Computed values

Within r2SCAN, Ti2Ta2Pt (space group I4/mmm) is found to have an energy above hull of 65 meV/atom, a cohesive energy of 6.65 eV/atom, a states at Fermi level of 0.81 per eV per atom, an unenhanced Sommerfeld coefficient of 9.55 mJ/(mol K²), a density of 12.99 g/cm³ and a formation energy with spin-orbit coupling of -0.455 eV/atom.